DFT results

Crystal, Symmetry, Method, Remark, Decomposition energy per H2 released [eV per molecule]
BaMg2RhH8, P-3m1, DFT-r2SCAN, the crystal is unstable, -1.13